Crystal & Symmetry & Case & Functional & Remark & Result & lab value \\
\hline
AgGe2As3 & Cc, #9 & (110)-oriented surface, As termination above Ag and As & r2SCAN & - & WF 4.83 eV & - \\
MgCdSnO4 & Imma, #74 & - & r2SCAN with spin–orbit coupling & - & valence-band spin-splitting energy 0.00 meV; spin-splitting parameter α of the valence band 0.00 eV Å; energy separation of the spin-split conduction bands 0.00 meV; conduction-band spin-splitting constant α 0.00 eV Å & - \\
Ni5RuZn6 & Cmmm, #65 & - & r2SCAN & - & spectral reflectance R(λ) at 450 nm 50 %; spectral reflectance R(λ) at 550 nm 58 %; spectral reflectance R(λ) at 633 nm 59 %; spectral reflectance R(λ) at 650 nm 59 % & - \\
Pb2MgSSe2 & Imm2, #44 & +0.75% uniaxial strain along [100] & LDA & - & calculated band gap 0.35 eV & - \\
FeRhAl2 & I4/mmm, #139 & - & r2SCAN & - & G-modulus 94 GPa; E 238 GPa & - \\
Er3Au3Sb4 & I-43d, #220 & 121Sb Mössbauer spectrum & r2SCAN & - & Sb Mössbauer isomer shift with respect to InSb 0.48 mm/s; nuclear quadrupole coupling constant of antimony 9.62 mm/s; Vzz(Sb) -21.9 ×10²¹ V/m²; η of the EFG at Sb 0.00 & - \\
Sc4ON3 & Pm-3m, #221 & - & r2SCAN & - & n(Sc 3d) per atom summed over filled states 1.5; EF-referenced center of mass of the occupied Sc 3d partial DOS -4.15 eV; n(O 2p) per atom summed over filled states 5.0; EF-referenced center of mass of the occupied O 2p partial DOS -6.81 eV; n(N 2p) per atom summed over filled states 4.3; EF-referenced center of mass of the occupied N 2p partial DOS -4.16 eV & - \\
V2Ru5Si & Pbam & - & r2SCAN & - & ⟨ε2^inter⟩ (800–2500 nm) 46 & - \\
CoNi2Zn & P4/mmm & - & r2SCAN & - & magnetic moment 0.00 μB per atom & - \\
ordered Hf0.75Ti0.25C & Cmmm, #65 & - & r2SCAN & - & distance between the nearest titanium and carbon atoms 2.25 Å; distance between the nearest hafnium and carbon atoms 2.28 Å & - \\
AuCrF6 & R-3, #148 & at 600 K & r2SCAN+U & - & median mean free path of heat-carrying phonons 19 nm; κ-weighted median phonon speed 3.1 km s⁻¹; median lifetime of heat-carrying phonons 6.1 ps & - \\
BaCa2SrTaNbO9 & P3m1, #156 & - & AM05 & doubtful: the cell and its end members may not have kept one structure & ΔH_mix relative to Ba3SrTaNbO9 (P3m1) and Ca3SrTaNbO9 (P3m1) 3.625 meV per atom & - \\
ZnCrO3 & C2/c, #15 & - & r2SCAN+U & - & K0 177 GPa & - \\
copper(I) cyanide & P6mm, #183 & on the lattice of AuCN & HSE06+BSE & - & lowest direct exciton binding energy 0.661 eV; first bright exciton energy EX 2.776 eV; strong optical absorption onset E_onset at 10 μm⁻¹ 2.598 eV; optical reflectivity at a wavelength of 589 nm 16.90 %; n(589 nm) 2.396 & unstrained CuCN (phase not stated): refractive index = 1.73 (at 589 nm, least principal value) \\
Ag2SnTeS2 & Imm2, #44 & substitutional strontium impurity at the silver site (Sr_Ag) & HSE06 & - & (+/0) thermodynamic transition level above the valence band edge 0.92 eV; (+/0) thermodynamic transition level below the conduction band edge 0.01 eV & - \\
Cs6TaP4 & P63mc & - & r2SCAN+rVV10 & - & volume 39.8 A^3/atom & - \\
RhCu3 & Pm-3m & - & r2SCAN & - & orbital-resolved DOS at EF for Rh 4d (eV⁻¹ per Rh atom) 1.36; orbital-resolved DOS at EF for Cu 3d (eV⁻¹ per Cu atom) 0.31 & - \\
Eu2O2Se & P-3m1 & -3% uniaxial strain along [11-20] & HSE06 & - & magnetic moment 2.40 μB per atom & - \\
La3Ir4Al7 & C2/m, #12 & - & r2SCAN & - & density of states at the Fermi energy 0.49 per eV per atom & - \\
distrontium iridium tetroxide & I41/acd, #142 & (103)-oriented surface, SrO (out of Sr2IrO2) termination above O, SrIrO (out of Sr2IrO2), O, O, Sr2IrO2, O, O, Sr2IrO2 and O & r2SCAN & - & site-projected magnetic moment of the outermost Ir atoms 0.50 μB & - \\
Cu3Ni3Se8 & R-3m & - & r2SCAN & - & n(Cu 3d) per atom summed over filled states 9.6; EF-referenced center of mass of the occupied Cu 3d partial DOS -3.05 eV; n(Ni 3d) per atom summed over filled states 8.6; EF-referenced center of mass of the occupied Ni 3d partial DOS -2.74 eV; n(Se 4p) per atom summed over filled states 4.5; EF-referenced center of mass of the occupied Se 4p partial DOS -3.69 eV & - \\
RbMnOsO6 & P312, #149 & 189Os Mössbauer spectrum & r2SCAN & - & Os isomer shift relative to a ¹⁸⁹Ir source -1.78 mm/s & - \\
Cs2RbCaF5 & Immm, #71 & - & r2SCAN shifted to the HSE06 gap & - & direct absorption onset at α = 1 μm⁻¹ 7.60 eV; calculated absorption edge offset above Eg 0.15 eV; direct absorption onset at α = 10 μm⁻¹ 8.67 eV; direct optical absorption coefficient α at λ = 589 nm 0.00 per μm; photovoltaic efficiency limit of a 0.5 μm film from direct optical transitions 0.0 % & - \\
Er2Be2GeO7 & P-421m & - & r2SCAN & - & density-of-states mass of conduction electrons 0.48 m0; effective density of states in the conduction band at room temperature 8.3e+18 per cm³; ΔE to next CB 1.04 eV & - \\